Calculated properties

According to AM05, Pb2HfTiO6 (Fm-3m, No. 225) has a unit-cell volume (40 atoms) of 514.9 Å³.
According to r2SCAN+rVV10, Ge4Te3Se (R3m, No. 160) has a unit cell volume (hexagonal axes) of 635.3 Å³ and a number of formula units Z of 3.
According to PBEsol, La4PTe3 (Pm-3m, No. 221) has a unit cell volume (8 atoms) of 249.5 Å³.
According to r2SCAN, BaAg2F4 (I41/a) has a unit cell volume of 492.2 Å³ and a number of formula units Z of 4.
At the r2SCAN level, Au3Sn2Si (C2/c, No. 15) shows a unit cell volume (24 atoms) of 547.7 Å³.
At the HSE06 level, La9ErO15 (P1, No. 1) shows a volume of the unit cell (25 atoms) of 400.3 Å³.
At the WC level, MgWRh2 (P4/mmm, No. 123) shows a cell volume V of 59.13 Å³, a number of atoms in the cell of 4 and a volume per atom of 14.78 Å³.
According to r2SCAN, MgFe6Sn6 (P6/mmm, No. 191) has a volume of the conventional unit cell of 223.3 Å³ and a number of atoms in the cell of 13.
At the r2SCAN level, NbTcOsAl (F-43m) shows a unit cell volume of 238.9 Å³ and a number of atoms in the cell of 16.
At the r2SCAN level, Pb4SSe3 (Pmmm, No. 47) shows a volume of the conventional unit cell of 230.3 Å³ and a number of formula units Z of 1.
At the optB88-vdW level, BeO (I4/m) shows a unit cell volume (Z = 8) of 129.6 Å³.
According to SevenNet-0 (machine-learned potential), ThFePb (P-62m, No. 189) has a conventional cell volume of 200.8 Å³, a number of atoms in the cell of 9 and a volume per atom of 22.31 Å³.